First-principles data

tetragonal SrLa2Mn2O7 [I4mm]; r2SCAN+U; bulk modulus 155 GPa
interface of Ba0.5Sr0.5ZrO3 with PbHf0.25Sn0.75O3, pseudomorphic on BaSnO3(001); a dielectric-dependent hybrid+SOC; hole barrier from the first layer into the second -0.802 eV; calculated first layer's gap 5.492 eV; calculated second layer's gap 3.433 eV
AgZn2InTe4 [I-42m], temperature: 300, grain: 20; Boltzmann equation in r2SCAN+rVV10; mean lattice thermal conductivity at 300 K by the Boltzmann equation in r2SCAN 3.62 W/(m K); lattice thermal conductivity in its worst direction at 300 K by the Boltzmann equation in r2SCAN 3.34 W/(m K); ratio of the best direction's lattice thermal conductivity to the worst's at 300 K by the Boltzmann equation in r2SCAN 1.13; mean width of the phonons, as a share of their frequency, at 300 K by the Boltzmann equation in r2SCAN 1.80 %; share of the lattice thermal conductivity that is tunnelling between modes at 300 K by the Boltzmann equation in r2SCAN 2.40 %; mean lattice thermal conductivity in grains of 20 nm at 300 K by the Boltzmann equation in r2SCAN 1.12 W/(m K)
Hf2AgN [P63/mmc]; r²SCAN; formation energy -0.93 eV per atom
PbHf3O7 [P21/m]; r²SCAN; density 8.982 g/cm³; mean distance to the nearest neighbour 2.031 Å; lattice constant a 6.980 Å; lattice constant b 3.975 Å; lattice constant c 11.49 Å; β of the conventional cell 97.72 °
Sr2Sb2O7 [Imma], at 300 K; r²SCAN; frequency below which heat is carried in 100 nm grains (50%) 85 cm-1; frequency below which heat is carried in 100 nm grains (90%) 315 cm-1
monoclinic Ag3MoBr6Cl2 [C2/m]; r2SCAN+U+rVV10; site moments (Mo) 2.23 μB; site moments (Cl) -0.15 μB
cubic Laves phase CaPt2(111); r2SCAN+rVV10; surface energy 1.66 J/m²
titanite-type CaGe2O5 [C2/c], -1% equibiaxial strain in (001); GGA-PBEsol; calculated smallest direct gap 2.812 eV
monoclinic C10H15N3O4 [Pc]; r2SCAN+rVV10; mean Bader basin volume (C) 9.3 Å³; mean Bader basin volume (H) 5.3 Å³; mean Bader basin volume (O) 16.9 Å³; mean Bader basin volume (N) 11.0 Å³
defect zinc-blende Si3P4; DD-r2SCANH; excess of the least direct gap over the band gap by DD-r2SCANH 0.09 eV
triclinic ordered CaHf0.0625Zr0.9375O3 [P-1]; r2SCAN0; volume 12.7 Å³ per atom
monoclinic NdS2 (neodymium disulfide) [P21/c]; r²SCAN; nearest neighbours (S–S) 2.14 Å; nearest neighbours (Nd–S) 2.85 Å
interface between W(110) and O-ended PdCoO2(0001); r2SCAN+rVV10 (remark: this method failed its lab check); work of separation 4.11 J/m²; work of adhesion (at most twice the metal's surface energy) 4.11 J/m²; contact angle 87 degrees
Si(001) with an α-FeSi2 overlayer, with Mo segregated at the interface; r2SCAN with HSE06 band edges (remark: this method failed its lab check); electron barrier 0.61 eV; hole barrier 0.51 eV
cubic Li2O (lithium oxide) [Fm-3m], tin-on-lithium substitution, substitution level 1/16; LDA (remark: doubtful: the moment doesn't fit the electron count, so bands are partly filled on this k-mesh); net spin moment of the cell 0.779 μB; largest spin moment on one atom 0.167 μB
La2NiOsO6 [R-3]; r2SCAN+U; energy above hull 60 meV/atom; density 8.40 g/cm³; formation energy with spin-orbit coupling -2.531 eV/atom
monoclinic Ca3Pt2Si4 [C2/m]; r²SCAN; interband ε2 (3 eV) 12; interband ε2 (5 eV) 5.8
CuGaTi2O6 [R3]; GGA-PBEsol (remark: without LO-TO splitting); highest zone-center phonon 687 cm⁻¹
tetragonal In3Zn2Sn [P4/mmm]; GGA-PBEsol; volume 22.0 Å³ per atom
tetragonal PbIn2F4 [I4/mmm]; r2SCAN+rVV10 shifted to the HSE06 gap; refractive index at 589 nm (across c) 3.07; refractive index at 589 nm (along c) 2.27
Sr2Rh5InSi2 [P4/mbm]; r²SCAN; elastic constant (C11) 140 GPa; elastic constant (C12) 127 GPa; elastic constant (C13) 88.4 GPa; elastic constant (C33) 165 GPa; elastic constant (C44) 55.1 GPa; elastic constant (C66) 54.3 GPa
orthorhombic YTcB2 [Pnma]; r²SCAN; bulk modulus 192 GPa
monoclinic SrCa2Te3 [C2/m], C2/m atomic arrangement; GGA-PBEsol; calculated band gap 1.41 eV
BaSrZn [P4/nmm]; r2SCAN+rVV10; field gradient Vzz (Ba) -1.46 ×10²¹ V/m²; field gradient's asymmetry (Ba) 0.00; quadrupole coupling size (Ba) 8.32 MHz; highest NQR line (Ba) 4.16 MHz; field gradient Vzz (Sr) 0.99 ×10²¹ V/m²; field gradient's asymmetry (Sr) 0.00
trigonal LiPd2Sn2 [P-3m1]; r²SCAN; reflectance (450 nm) 58 %; reflectance (550 nm) 52 %; reflectance (633 nm) 51 %; reflectance (650 nm) 51 %
tetragonal YbSb2O4Cl [P4/mmm]; r²SCAN; formation energy -2.08 eV per atom
Ba3CeNp2O9 [P-3m1]; r2SCAN+U; energy above hull 45 meV/atom; density 7.38 g/cm³
Bi0.25Ga0.15Te0.6O1.8 glass; r2SCAN+rVV10 (remark: a learned potential made the glass); density 6.249 g/cm³; Young's modulus 45.945 GPa; mean coordination of the cations 4.505; mean bond length 2.077 Å; formation energy -1.286 eV/atom
trigonal Cs3LiCr2Br9 [P-3m1]; HSE; calculated band gap 0.38 eV
BeP2N4 [R-3], at 600 K; r²SCAN; median free path (heat carriers) 130 nm; median speed (heat carriers) 6.2 km/s; median lifetime (heat carriers) 15 ps
MgCr2F12 [P-1]; r2SCAN+U+rVV10; mean on site force constant (Mg) 174 N/m; mean on site force constant (Cr) 711 N/m; mean on site force constant (F) 170 N/m